{"compound": "Zr2SiAsS2", "space_group": "P-4m2, tetragonal", "method": "r2SCAN", "remark": "metallic, and in good metals electrons carry most of the heat", "K/μ": 2.08, "longitudinal wave velocity [km s⁻¹]": 6.13, "transverse acoustic velocity [km s⁻¹]": 3.32, "Debye sound velocity v_D [km s⁻¹]": 3.70, "Debye temperature T_D [K]": 423, "minimum phonon thermal conductivity [W/mK]": 1.0}
{"compound": "Pu3MgTl2O12", "space_group": "C2/m, monoclinic", "method": "r2SCAN", "electron DOS effective mass [mₑ]": 7.2, "CB effective density of states at 300 K [cm⁻³]": 4.9e+20, "separation between the lowest conduction band and the next one of the same spin [eV]": 0.05, "effective mass of holes [mₑ]": 7.1, "m*_DOS,h [mₑ]": 8.5, "valence band effective density of states N_v at 300 K [cm⁻³]": 6.2e+20}
{"compound": "Sn2Zr3S8", "space_group": "C2/m, monoclinic", "system": "hole carriers", "method": "HSE06 + spin-orbit coupling", "thermoelectric power (TEP) at 900 K with doping of 1e+18 per cubic centimetre [μV/K]": 603, "thermoelectric power (TEP) at 900 K with doping of 1e+19 per cubic centimetre [μV/K]": 454, "thermoelectric power (TEP) at 900 K with doping of 1e+20 per cubic centimetre [μV/K]": 262, "thermoelectric power (TEP) at 900 K with doping of 1e+21 per cubic centimetre [μV/K]": 102}
{"compound": "Ir6NiCr5", "space_group": "Immm, orthorhombic", "method": "r2SCAN", "heat of formation [eV atom⁻¹]": -0.21}
{"compound": "CuTlSe4", "space_group": "P2_12_12_1, orthorhombic", "method": "r2SCAN+rVV10", "elastic shear modulus [GPa]": 10, "Young's modulus [GPa]": 27}
{"compound": "V2B5", "space_group": "R-3m, rhombohedral", "system": "(0001) slab", "method": "r2SCAN", "surface energy [J m-2]": 0.74}
{"compound": "GaAs/In0.25Al0.75P on GaAs(110)", "method": "HSE06 + spin-orbit coupling", "conduction band offset E_c(In0.25Al0.75P) − E_c(GaAs) [eV]": 0.006, "valence band offset E_v(GaAs) − E_v(In0.25Al0.75P) [eV]": 0.844, "calculated bandgap of GaAs [eV]": 1.304, "calculated bandgap of In0.25Al0.75P [eV]": 2.154}
{"compound": "SmTlSe2", "space_group": "R-3m, rhombohedral", "system": "temperature: 300 K", "method": "r2SCAN+rVV10", "phonon frequency below which 50% of the heat is carried [cm^-1]": 37, "phonon frequency below which 90% of the heat is carried [cm^-1]": 143}
{"compound": "Sr2YRhO6", "space_group": "P21/c", "method": "r2SCAN", "electric field gradient V_zz at Sr [×10²¹ V/m²]": -4.13, "η_Q(Sr)": 0.59, "magnitude of e²qQ/h at the Sr site [MHz]": 30.4, "max. NQR freq. (Sr) [MHz]": 4.93, "electric field gradient V_zz at Y [×10²¹ V/m²]": 0.80, "η_Q(Y)": 0.90}
{"compound": "3R-TaSe2", "method": "r2SCAN+rVV10", "phonon free energy F_ph(50 K) [meV per atom]": 30, "phonon free energy F_ph(100 K) [meV per atom]": 26, "phonon free energy F_ph(200 K) [meV per atom]": 6, "phonon free energy F_ph(298 K) [meV per atom]": -24, "phonon free energy F_ph(1000 K) [meV per atom]": -401}
{"compound": "Zr2CaF10", "space_group": "C2/c, monoclinic", "method": "r2SCAN", "K/μ": 2.25, "longitudinal wave velocity [km s⁻¹]": 4.64, "transverse acoustic velocity [km s⁻¹]": 2.45, "Debye sound velocity v_D [km s⁻¹]": 2.74, "Debye temperature T_D [K]": 336, "minimum phonon thermal conductivity [W/mK]": 0.90}
{"compound": "V5Ti3MgO16", "space_group": "P1, triclinic", "method": "r2SCAN+U", "onset of opposite-spin states below the top of the valence band [eV]": 0.29, "onset of opposite-spin states above the bottom of the conduction band [eV]": 0.47}
{"compound": "AlGaZnTe4", "space_group": "I-4, tetragonal", "system": "temperature: 600 K", "method": "r2SCAN+rVV10", "upper cut-off frequency enclosing 50% of the integrated spectral thermal conductivity κ(ω) for 100 nm grains [cm^-1]": 40, "upper cut-off frequency enclosing 90% of the integrated spectral thermal conductivity κ(ω) for 100 nm grains [cm^-1]": 78}
{"compound": "C9H13N3OSSn", "space_group": "P2_1, monoclinic", "method": "r2SCAN+rVV10", "E above hull [meV per atom]": 319, "cohesive energy [eV atom⁻¹]": 4.43, "theoretical density [g/cm^3]": 1.78, "DFT+SOC formation energy [eV atom⁻¹]": -0.017}
{"compound": "K2Sn2S5", "space_group": "C2/c", "method": "HSE06", "calculated minimum vertical gap between the valence and conduction bands [eV]": 2.70}
{"compound": "HfGe5N8", "space_group": "F-43m", "method": "r2SCAN", "heat of formation [eV atom⁻¹]": -0.25}
{"compound": "Dy3Se4", "space_group": "I-43d, cubic", "method": "r2SCAN", "average Bader volume of Dy [Å³]": 16.4, "average Bader volume of Se [Å³]": 28.2}
{"compound": "SnNiF6", "space_group": "R-3, rhombohedral", "method": "r2SCAN", "softest optical mode frequency at q = 0 (negative if unstable) [cm^-1]": 134.7}
{"compound": "P6_3/mmc C(0001)/R-3m CsICl2(01-12) stack, coincidence cell 3", "method": "r2SCAN+rVV10", "remark": "this method failed a lab check: work of separation", "work of interfacial separation [J m-2]": 0.166}
{"compound": "C4N5S3", "space_group": "P-1, triclinic", "system": "at 4 GPa", "method": "r2SCAN+D3(BJ)", "density of electronic states g(E) within roughly 0.4 eV on either side of the Fermi level [states/eV per atom]": 0.146}
{"compound": "Mn2Fe5", "space_group": "P-1", "system": "(001) surface, 12.3 Å film", "method": "PBEsol", "total magnetic moment per atom [μB per atom]": 1.99}
{"compound": "HgTlCl3", "space_group": "Pnma, orthorhombic", "method": "r2SCAN+rVV10", "atomic volume [Å³/atom]": 26.8}
{"compound": "NiYSi", "space_group": "Pnma, orthorhombic", "method": "r2SCAN", "electron-phonon interaction constant λ_el-ph": 0.45, "proportion of the total e-ph coupling strength λ carried by the three lowest-lying branches [%]": 18, "SC transition temperature (Tc) [K]": 0.75, "T_c (anisotropic) [K]": 0.81, "superconducting transition temperature from the McMillan formula [K]": 0.84, "Allen–Dynes T_c [K]": 0.86}
{"compound": "Mg2LaAg", "space_group": "F-43m", "method": "PET-OMAD-S (machine-learned potential)", "softest optical mode frequency at q = 0 (negative if unstable) [cm^-1]": 80.08}
{"compound": "Sr5CaZn4", "space_group": "P4/mmm", "method": "r2SCAN", "volume-normalized absorption cross section of a small nanosphere in water (400–700 nm) [μm²/μm³]": 47, "volume-normalized absorption cross section of a small nanosphere in water (700–1350 nm) [μm²/μm³]": 6.0}
{"compound": "(NO)F·3HF", "space_group": "Cc, monoclinic", "method": "r2SCAN+rVV10", "bulk modulus B [GPa]": 23}
{"compound": "InZnAgSe3", "space_group": "Cm, monoclinic", "system": "hole carriers", "method": "HSE06 + spin-orbit coupling", "thermoelectric power (TEP) at 300 K with doping of 1e+18 per cubic centimetre [μV/K]": 555, "thermoelectric power (TEP) at 300 K with doping of 1e+19 per cubic centimetre [μV/K]": 357, "thermoelectric power (TEP) at 300 K with doping of 1e+20 per cubic centimetre [μV/K]": 165, "thermoelectric power (TEP) at 300 K with doping of 1e+21 per cubic centimetre [μV/K]": 28}
{"compound": "arsenopyrite-type IrN2", "system": "temperature: 600 K", "method": "r2SCAN", "Λ_median of heat-carrying phonons [nm]": 110, "v_median of heat-carrying phonons [km s⁻¹]": 3.6, "median relaxation time of heat-carrying phonons [ps]": 26}
{"compound": "PtCs2Cl3F", "space_group": "Amm2, orthorhombic", "method": "HSE06", "calculated minimum vertical gap between the valence and conduction bands [eV]": 3.72, "calculated E_gap with SO coupling [eV]": 3.48, "calculated minimum vertical band gap in the presence of SOC [eV]": 3.48}
{"compound": "Ag3Mg9Ba", "space_group": "C2/m, monoclinic", "method": "r2SCAN", "DOS at the Fermi level [per eV per atom]": 0.47}
{"compound": "Mn5CuLiTe8", "space_group": "P3m1, trigonal", "system": "wavelength: 633, thickness: 10", "method": "r2SCAN", "spectrally averaged (400–700 nm) volume-normalised absorption of a small nanosphere in water [μm² per μm³]": 15.7, "spectrally averaged (700–1350 nm) volume-normalised absorption of a small nanosphere in water [μm² per μm³]": 14.3, "mean interband contribution to Im ε between 800 and 2500 nm": 21.0}
{"compound": "Lu2SrF8", "space_group": "C2/m, monoclinic", "method": "r2SCAN", "electron DOS effective mass [mₑ]": 0.65, "CB effective density of states at 300 K [cm⁻³]": 1.3e+19, "CB1–CB2 separation [eV]": 1.06, "effective mass of holes [mₑ]": 6.7, "m*_DOS,h [mₑ]": 6.7, "valence band effective density of states N_v at 300 K [cm⁻³]": 4.3e+20}